## CoAg (#187)
GGA-PBE results
remark: another spin order may be lower
net magnetic moment: 1.74 μB per formula unit

## IrGdO3 (#139)
r²SCAN results
net magnetic moment: 0.00 μB/formula unit

## Be3Cu2Ni4Si3 (#139)
r²SCAN results
total spin moment: 0.00 μB per formula unit

## CrNbP (#62)
GGA-PBE results
magnetic moment: 1.40 μB per formula unit

## ZnAlBS4 (I-4)
r²SCAN results
magnetic moment per formula unit: 0.00 μB

## RuSrBa2O6 (#87)
r²SCAN results
magnetic moment: 2.0 μB/formula unit

## AgRh (#221)
LDA+SOC results
remark: another spin order may be lower
net moment per formula unit: 0.72 μB

## TaLiRb2O4 (#36)
r2SCANh results
net magnetisation: 0.00 μB per formula unit

## IrMn (P4/mmm)
GGA-PBEsol results
total magnetic moment: 0.00 μB per formula unit

## Eu2InBi5 (I4/mmm)
HSE06 results
remark: not the ground state
net magnetic moment: 13.94 μB/formula unit

## rock-salt ZrN
r²SCAN results
magnetic moment: 0.00 μB/formula unit

## ZnMnSi (#129)
GGA-PBEsol results
remark: not the ground state
total magnetic moment: 1.65 μB/formula unit

## ScRbTe2 (#194)
r2SCAN+rVV10 results
net moment: 0.00 μB/formula unit

## ZnMnCa2Sb2F2 (#49)
r²SCAN results
total magnetic moment per formula unit: 0.00 μB

## SrCa2Sn3N6 (P-3m1)
r2SCAN+rVV10 results
net magnetisation: 0.00 μB per formula unit

## TiBaO (#63)
r²SCAN results
magnetic moment per formula unit: 0.10 μB